Calculated properties

rVV10 run on HfGeTi2O8 (space group Pmm2) finished: volume of the unit cell = 136.7 Å³, number of atoms in the cell = 12
HSE06 hybrid DFT run on trigonal Rb2PdF6 (space group P-3m1) finished: conventional cell volume = 152.5 Å³, number of formula units Z = 1
PET-OMat-S (machine-learned potential) run on orthorhombic TaHf2C3 (space group Immm) finished: cell volume V = 144.4 Å³, number of formula units Z = 2
r2SCAN meta-GGA run on tetragonal CuTl3As2Se2 (space group P-4m2) finished: unit cell volume = 225.9 Å³, number of atoms in the cell = 8
r2SCAN meta-GGA run on Cu2InBTe4 (space group I-4) finished: unit cell volume = 414.1 Å³, number of formula units Z = 2
HSE06+D3 run on orthorhombic N3Cl (space group Cmc21) finished: cell volume V = 296.2 Å³, number of formula units Z = 4
r2SCAN meta-GGA run on tetragonal Cs7Fe4As4Cl5 (space group P4/mmm) finished: volume of the unit cell = 593.8 Å³, number of atoms in the cell = 20
GGA-PBEsol run on tetragonal BaPb3Al2Ta2O12 (space group I4mm) finished: unit cell volume (40 atoms) = 491.5 Å³, volume per atom = 12.29 Å³
HSE06 hybrid DFT run on orthorhombic ZrNb2Pd3Zn6 (space group Imm2) finished: volume of the unit cell = 373.1 Å³, number of formula units Z = 2, volume per atom = 15.55 Å³
PET-OMAD-S (machine-learned potential) run on orthorhombic ordered Cd0.5Mg0.5Se (space group Pmc21) finished: cell volume V (8 atoms) = 217.2 Å³, volume per atom = 27.15 Å³
CHGNet 0.3.0 (machine-learned potential) run on triclinic Zr3WO8 (space group P1) finished: unit cell volume = 147.3 Å³, number of formula units Z = 1
rVV10 run on Mo4Te5S3 (space group Cm) finished: unit cell volume (24 atoms) = 566.7 Å³, volume per atom = 23.61 Å³